Simulation summary

Formula; Space group; Method; Unit cell volume (80 atoms) [Å³]; Volume per atom [Å³]
Ag2PtMoTe6; P21/c; r2SCAN+rVV10; 2119; 26.49